DFT results

LDA run on SrNi4P2, (001) film, about 9 Å thick (on the ordered crystal's own axes) finished: density of states N(E) averaged over approximately E_F ± 0.2 eV = 0.896 states/eV per atom
r2SCAN run on HfZr2Pt [Imm2] finished: average Hf Bader charge = 0.49 e, average Zr Bader charge = 0.90 e, average Pt Bader charge = -2.28 e
r2SCAN run on AlCu3Y4 [#25] finished: G-modulus = 17.0 GPa, E-modulus = 47.0 GPa, Poisson's coefficient ν = 0.38, volumetric mass density = 5.29 g/cm3, inverse volume compressibility = 67.2 GPa, universal anisotropy index (5G_V/G_R + K_V/K_R − 6) = 5.7
HSE06 run on Al2CS [#115], S_C (remark: further charges may be stable) finished: (+1/+2) charge transition level above the VBM = 1.04 eV, (+1/+2) charge transition level below the CBM = 0.15 eV, (0/+1) charge transition level above the VBM = 1.15 eV, donor ionization energy (0/+1) = 0.04 eV